DFT results

According to r2SCAN meta-GGA, La3Ag4Al2 (space group C2/m) has a n(La 5d) per atom summed over filled states of 2.2, a band center ε_5d − EF of occupied La states of -2.00 eV, a n(La 4f) per atom summed over filled states of 0.2, a band center ε_4f − EF of occupied La states of -1.51 eV, a n(Ag 4d) per atom summed over filled states of 9.7 and a band center ε_4d − EF of occupied Ag states of -5.18 eV. According to r²SCAN+rVV10, Cs3Cd2SnCl9 (space group P-3m1) has a n(Sn 5p) per atom summed over filled states of 1.4, a n(Cl 3p) per atom summed over filled states of 5.7 and an occupied Cl 3p band center relative to the valence band maximum of -2.83 eV. At the r²SCAN+rVV10 level, C12H8Cl3NO2S (space group P-1) shows a n(N 2p) per atom summed over filled states of 4.0, an occupied N 2p band center relative to the valence band maximum of -4.71 eV, a n(S 3p) per atom summed over filled states of 1.6, an occupied S 3p band center relative to the valence band maximum of -7.16 eV, a n(Cl 3p) per atom summed over filled states of 5.0 and an occupied Cl 3p band center relative to the valence band maximum of -2.74 eV. According to r2SCAN meta-GGA, Na3LiZnTeO6 (space group C2) has a n(Zn 3d) per atom summed over filled states of 9.9, an occupied Zn 3d band center relative to the valence band maximum of -4.04 eV, a n(Te 5s) per atom summed over filled states of 0.7, an occupied Te 5s band center relative to the valence band maximum of -8.98 eV, a n(Te 5p) per atom summed over filled states of 1.3 and an occupied Te 5p band center relative to the valence band maximum of -5.01 eV. At the r2SCAN meta-GGA level, LuHS (space group P-6m2) shows a n(Lu 5d) per atom summed over filled states of 2.1, a n(Lu 4f) per atom summed over filled states of 14, an occupied Lu 4f band center relative to the valence band maximum of -4.31 eV, a n(H 1s) per atom summed over filled states of 1.1, an occupied H 1s band center relative to the valence band maximum of -3.90 eV and a n(S 3p) per atom summed over filled states of 4.6. According to r2SCAN meta-GGA, Ba3Ag4Ge4 (space group Immm) has a n(Ge 4p) per atom summed over filled states of 3.5 and a band center ε_4p − EF of occupied Ge states of -2.02 eV. At the r2SCAN meta-GGA level, Sr2FeCrAsO3 (space group P4/nmm) shows a n(Fe 3d) per atom summed over filled states of 6.7, an occupied Fe 3d band center relative to the valence band maximum of -2.97 eV, a n(Cr 3d) per atom summed over filled states of 4.2, an occupied Cr 3d band center relative to the valence band maximum of -2.87 eV, a n(As 4s) per atom summed over filled states of 1.7 and an occupied As 4s band center relative to the valence band maximum of -11.48 eV. At the r²SCAN+U level, Ni3B7O13I (space group F-43c) shows a n(I 5p) per atom summed over filled states of 5.4 and an occupied I 5p band center relative to the valence band maximum of -1.02 eV. According to r2SCAN meta-GGA, ZrIr4Zn2Ge (space group P4/mmm) has a n(Zr 4d) per atom summed over filled states of 3.1, a band center ε_4d − EF of occupied Zr states of -3.53 eV, a n(Ir 5d) per atom summed over filled states of 8.2, a band center ε_5d − EF of occupied Ir states of -3.16 eV, a n(Zn 3d) per atom summed over filled states of 9.9 and a band center ε_3d − EF of occupied Zn states of -7.60 eV. According to r²SCAN+rVV10, Ba2PdCuSb2 (space group P-6m2) has a n(Sb 5s) per atom summed over filled states of 1.7, a band center ε_5s − EF of occupied Sb states of -9.00 eV, a n(Sb 5p) per atom summed over filled states of 4.4 and a band center ε_5p − EF of occupied Sb states of -2.06 eV. According to r²SCAN+U, VP3O9 (space group P212121) has a n(V 3d) per atom summed over filled states of 3.0, an occupied V 3d band center relative to the valence band maximum of -2.10 eV, a n(P 3p) per atom summed over filled states of 1.0, an occupied P 3p band center relative to the valence band maximum of -7.11 eV, a n(O 2p) per atom summed over filled states of 4.9 and an occupied O 2p band center relative to the valence band maximum of -4.60 eV. At the r2SCAN meta-GGA level, SrCaSi3 (space group Cmcm) shows a n(Si 3p) per atom summed over filled states of 3.4 and a band center ε_3p − EF of occupied Si states of -3.47 eV. At the r2SCAN meta-GGA level, RuAsO4 (space group I41md) shows a n(Ru 4d) per atom summed over filled states of 6.1, a band center ε_4d − EF of occupied Ru states of -2.94 eV, a n(As 4s) per atom summed over filled states of 0.9, a band center ε_4s − EF of occupied As states of -10.95 eV, a n(As 4p) per atom summed over filled states of 1.2 and a band center ε_4p − EF of occupied As states of -8.03 eV. According to r2SCAN meta-GGA, MgInRhO4 (space group P4122) has a n(O 2p) per atom summed over filled states of 5.0 and an occupied O 2p band center relative to the valence band maximum of -4.11 eV. According to r2SCAN meta-GGA, pyrochlore La2Ti2O7 has a n(O 2p) per atom summed over filled states of 4.8 and an occupied O 2p band center relative to the valence band maximum of -1.93 eV. According to r²SCAN+U, NaZnVF6 (space group P-31c) has a n(Zn 3d) per atom summed over filled states of 10, an occupied Zn 3d band center relative to the valence band maximum of -5.00 eV, a n(V 3d) per atom summed over filled states of 2.9, an occupied V 3d band center relative to the valence band maximum of -2.27 eV, a n(F 2p) per atom summed over filled states of 5.7 and an occupied F 2p band center relative to the valence band maximum of -4.68 eV. At the r2SCAN meta-GGA level, ScRhCuAl (space group F-43m) shows a n(Sc 3d) per atom summed over filled states of 1.9, a band center ε_3d − EF of occupied Sc states of -2.59 eV, a n(Rh 4d) per atom summed over filled states of 8.5, a band center ε_4d − EF of occupied Rh states of -2.77 eV, a n(Cu 3d) per atom summed over filled states of 9.7 and a band center ε_3d − EF of occupied Cu states of -3.55 eV. At the r2SCAN meta-GGA level, Mg2In (space group Pmmn) shows a n(In 5s) per atom summed over filled states of 1.6, a band center ε_5s − EF of occupied In states of -5.77 eV, a n(In 5p) per atom summed over filled states of 3.4 and a band center ε_5p − EF of occupied In states of -2.67 eV. According to r²SCAN+U+rVV10, CsSrCrCl6 (space group P312) has a n(Cs 5p) per atom summed over filled states of 6.0, an occupied Cs 5p band center relative to the valence band maximum of -5.99 eV, a n(Cr 3d) per atom summed over filled states of 4.4, an occupied Cr 3d band center relative to the valence band maximum of -1.72 eV, a n(Cl 3p) per atom summed over filled states of 5.6 and an occupied Cl 3p band center relative to the valence band maximum of -1.30 eV. At the r²SCAN+U level, CaCuGe2O6 (space group C2/c) shows a n(O 2p) per atom summed over filled states of 5.1 and an occupied O 2p band center relative to the valence band maximum of -2.35 eV. At the r2SCAN meta-GGA level, CsZnRhF6 (space group Imma) shows a n(Cs 5p) per atom summed over filled states of 6.0, an occupied Cs 5p band center relative to the valence band maximum of -6.84 eV, a n(Zn 3d) per atom summed over filled states of 9.9, an occupied Zn 3d band center relative to the valence band maximum of -4.06 eV, a n(Rh 4d) per atom summed over filled states of 7.1 and an occupied Rh 4d band center relative to the valence band maximum of -1.92 eV. At the r²SCAN+rVV10 level, Cs2LiScAs2 (space group Ibam) shows a n(Cs 5p) per atom summed over filled states of 5.9, an occupied Cs 5p band center relative to the valence band maximum of -9.55 eV, a n(Sc 3d) per atom summed over filled states of 1.7, a n(As 4s) per atom summed over filled states of 1.7, an occupied As 4s band center relative to the valence band maximum of -9.34 eV and a n(As 4p) per atom summed over filled states of 4.5. According to r2SCAN meta-GGA, La2Ir3CuSn4 (space group P-4m2) has a n(La 5d) per atom summed over filled states of 2.1, a band center ε_5d − EF of occupied La states of -2.37 eV, a n(La 4f) per atom summed over filled states of 0.2, a band center ε_4f − EF of occupied La states of -1.65 eV, a n(Ir 5d) per atom summed over filled states of 8.2 and a band center ε_5d − EF of occupied Ir states of -2.46 eV. At the r2SCAN meta-GGA level, Ba2PtAu2 (space group C2/m) shows a n(Ba 5p) per atom summed over filled states of 6.0, a band center ε_5p − EF of occupied Ba states of -13.89 eV, a n(Pt 5d) per atom summed over filled states of 9.5, a band center ε_5d − EF of occupied Pt states of -2.44 eV, a n(Au 5d) per atom summed over filled states of 9.8 and a band center ε_5d − EF of occupied Au states of -4.48 eV.